Calculated properties

Calculations on hexagonal LiZnSb with RPBE yield an adsorption energy of H by RPBE of 0.49 eV. With r2SCAN+rVV10, we obtain for C3H5NO (P21/c) an energy above hull of 173 meV/atom, a cohesive energy of 4.54 eV/atom and a density of 1.27 g/cm³. With r2SCAN+rVV10, we obtain for amorphous SiC$_{6.692}$ (ρ = 2.571 g/cm³) (remark: a learned potential made the glass) a pressure of 0.6 GPa. With DFT-r2SCAN, we obtain for Ti$_8$CoNi$_3$ (P4/mmm) a mean Bader charge (Co) of -1.44 e and a mean Bader charge (Ni) of -1.42 e.